| formula | symmetry | functional | result |
|---|---|---|---|
| SeS | P1 | r2SCAN+rVV10 | Se-projected ⟨ω_ph⟩ 129 cm-1; S-projected ⟨ω_ph⟩ 230 cm-1 |
| rhombohedral K₂Cd(CO₃)₂ | #166 | r2SCAN meta-GGA | K-projected ⟨ω_ph⟩ 139 cm-1; Cd-projected ⟨ω_ph⟩ 124 cm-1; C-projected ⟨ω_ph⟩ 989 cm-1; O-projected ⟨ω_ph⟩ 474 cm-1 |
| orthorhombic C₁₂H₈CdN₁₀S₂ | #41 | r2SCAN+rVV10 | Cd-projected ⟨ω_ph⟩ 113 cm-1; C-projected ⟨ω_ph⟩ 860 cm-1; N-projected ⟨ω_ph⟩ 711 cm-1; H-projected ⟨ω_ph⟩ 1670 cm-1; S-projected ⟨ω_ph⟩ 206 cm-1 |
| orthorhombic BaSrAuN | #63 | r2SCAN+rVV10 | phonon band center 142 cm-1; Debye temperature θ_D from the average phonon frequency 272 K; largest phonon band gap 53 cm-1; phonon zero-point energy E_ZP 26.3 meV per atom; specific heat c_v at 298 K 0.216 kJ/(kg K) |
| monoclinic IrSiSe | #14 | r2SCAN meta-GGA | Ir-projected ⟨ω_ph⟩ 154 cm-1; Si-projected ⟨ω_ph⟩ 366 cm-1; Se-projected ⟨ω_ph⟩ 195 cm-1 |
| bixbyite-type thulium(III) sulfide | - | r2SCAN meta-GGA | Tm-projected ⟨ω_ph⟩ 107 cm-1; S-projected ⟨ω_ph⟩ 243 cm-1 |
| orthorhombic Sc₄BCl₆ | #55 | r2SCAN meta-GGA | phonon band center 227 cm-1; Debye temperature θ_D from the average phonon frequency 435 K; largest phonon band gap 86 cm-1; phonon zero-point energy E_ZP 42.1 meV per atom; specific heat c_v at 298 K 0.607 kJ/(kg K) |
| rhombohedral MgAs₂Te₄ | #166 | r2SCAN+rVV10 | Mg-projected ⟨ω_ph⟩ 189 cm-1; As-projected ⟨ω_ph⟩ 112 cm-1; Te-projected ⟨ω_ph⟩ 92 cm-1 |
| rhombohedral zirconium diselenide (ZrSe₂) | #166 | r2SCAN+rVV10 | Zr-projected ⟨ω_ph⟩ 148 cm-1; Se-projected ⟨ω_ph⟩ 147 cm-1 |
| trigonal Zn₅Te₄Se | #156 | r2SCAN+rVV10 | Zn-projected ⟨ω_ph⟩ 142 cm-1; Te-projected ⟨ω_ph⟩ 118 cm-1; Se-projected ⟨ω_ph⟩ 143 cm-1 |
| Ni2MnIn | Fm-3m | r2SCAN meta-GGA | Ni-projected ⟨ω_ph⟩ 166 cm-1; Mn-projected ⟨ω_ph⟩ 185 cm-1; In-projected ⟨ω_ph⟩ 145 cm-1 |
| orthorhombic CsSmCdSe₃ | #63 | r2SCAN+rVV10 | Cs-projected ⟨ω_ph⟩ 54 cm-1; Sm-projected ⟨ω_ph⟩ 99 cm-1; Cd-projected ⟨ω_ph⟩ 108 cm-1; Se-projected ⟨ω_ph⟩ 133 cm-1 |
| Ca2Pt3Al9 | Cmcm | r2SCAN meta-GGA | Ca-projected ⟨ω_ph⟩ 207 cm-1; Pt-projected ⟨ω_ph⟩ 112 cm-1; Al-projected ⟨ω_ph⟩ 277 cm-1 |
| tetragonal RuIrO₄ | #109 | r2SCAN meta-GGA | Ru-projected ⟨ω_ph⟩ 267 cm-1; Ir-projected ⟨ω_ph⟩ 208 cm-1; O-projected ⟨ω_ph⟩ 533 cm-1 |
| orthorhombic dysprosium aluminate (DyAlO₃) | #62 | r2SCAN meta-GGA | Dy-projected ⟨ω_ph⟩ 140 cm-1; Al-projected ⟨ω_ph⟩ 434 cm-1; O-projected ⟨ω_ph⟩ 476 cm-1 |
| tetragonal AgCuIn₂Se₄ | #82 | r2SCAN+rVV10 | Ag-projected ⟨ω_ph⟩ 77 cm-1; Cu-projected ⟨ω_ph⟩ 115 cm-1; In-projected ⟨ω_ph⟩ 121 cm-1; Se-projected ⟨ω_ph⟩ 152 cm-1 |